crystal & symmetry & method & result \\
\hline
delafossite CuInO2 & R-3m & vdW-DF-cx & cell volume V (hexagonal axes, Z = 3) 165.3 Å³ \\
HgGaIO6 & P312 & r2SCAN+rVV10 & cell volume V 111.4 Å³; number of formula units Z 1 \\
monoclinic KNaZn2BiSb & Cm & PET-OMat-S (machine-learned potential) & cell volume V 366.8 Å³; number of formula units Z 2; volume per atom 30.57 Å³ \\
cubic RuPdSi & F-43m & PET-OMAD-S (machine-learned potential) & cell volume V 174.4 Å³; number of atoms in the cell 12 \\
Au4Al7Ga & P-43m & PBE & cell volume V 223.7 Å³; number of atoms in the cell 12 \\
rhombohedral Mg4CuO5 & R-3m & MACE-MPA-0 (machine-learned potential) & cell volume V (hexagonal axes, Z = 3) 291.3 Å³ \\
monoclinic Ga5InN6 & P2/m & PET-MAD-S 1.6 (machine-learned potential) & cell volume V 119.2 Å³; number of atoms in the cell 12; volume per atom 9.935 Å³ \\
monoclinic RbLiCd3O4 & Cm & PBEsol & cell volume V (Z = 2) 275.3 Å³ \\
stishovite (SiO2) & P42/mnm & r2SCAN & cell volume V 46.74 Å³; number of atoms in the cell 6; volume per atom 7.790 Å³ \\
monoclinic PtPdCd2 & C2/m & PET-OMAD-S (machine-learned potential) & cell volume V 134.5 Å³; number of formula units Z 2 \\
orthorhombic MnRh3Al4 & Pmmm & r2SCAN & cell volume V 106.9 Å³; number of atoms in the cell 8; volume per atom 13.36 Å³ \\
rhombohedral ScAuTe2 & R-3m & r2SCAN & cell volume V (hexagonal axes) 393.1 Å³; number of atoms in the cell 12; volume per atom 32.75 Å³ \\
trigonal TaSi2C3 & P3m1 & r2SCAN+rVV10 & cell volume V 65.71 Å³; number of atoms in the cell 6 \\
orthorhombic Au2Cu2SnBi & Cmcm & PBEsol & cell volume V 449.0 Å³; number of formula units Z 4 \\
BaLaCuO4 & I4mm & OFR2 & cell volume V 192.4 Å³; number of formula units Z 2 \\
monoclinic Na3PO4 & P21 & r2SCAN & cell volume V (Z = 2) 201.8 Å³; volume per atom 12.61 Å³ \\